DFT results

- Bi2Pd3S2 (I213): PBEsol+SOC Eliashberg coupling constant λ 0.40, percentage of the electron-phonon coupling constant λ from the three lowest branches 17 %, SC transition temperature (Tc) 0.16 K, anisotropic superconducting transition temperature 0.15 K, superconducting transition temperature from the McMillan formula 0.18 K, Allen–Dynes Tc 0.19 K
- Cu4PtZr (F-43m): DFT (r2SCAN) Eliashberg coupling constant λ 0.13, percentage of the electron-phonon coupling constant λ from the three lowest branches 23 %, SC transition temperature (Tc) 0.00 K, anisotropic superconducting transition temperature 0.00 K, Sommerfeld constant γ including the electron-phonon factor (1 + λ) 3.3 mJ/(K² mol of formula units), electronic density of states N(EF) for both spin directions 0.21 per eV per atom
- Al2Ti3O (P4132): DFT (r2SCAN) Eliashberg coupling constant λ 0.33, percentage of the electron-phonon coupling constant λ from the three lowest branches 3 %, SC transition temperature (Tc) 0.00 K, anisotropic superconducting transition temperature 0.14 K, Sommerfeld constant γ including the electron-phonon factor (1 + λ) 8.7 mJ/(K² mol of formula units), electronic density of states N(EF) for both spin directions 0.46 per eV per atom
- B2 RuHf: DFT (r2SCAN) Eliashberg coupling constant λ 0.11, percentage of the electron-phonon coupling constant λ from the three lowest branches 39 %, SC transition temperature (Tc) 0.00 K, anisotropic superconducting transition temperature 0.00 K, Sommerfeld constant γ including the electron-phonon factor (1 + λ) 0.89 mJ/(K² mol of formula units), electronic density of states N(EF) for both spin directions 0.17 per eV per atom
- InSb2Te4 (R-3m): DFT (r2SCAN) Eliashberg coupling constant λ 1.33, percentage of the electron-phonon coupling constant λ from the three lowest branches 37 %, SC transition temperature (Tc) 6.4 K, anisotropic superconducting transition temperature 6.5 K, superconducting transition temperature from the McMillan formula 6.2 K, Allen–Dynes Tc 6.7 K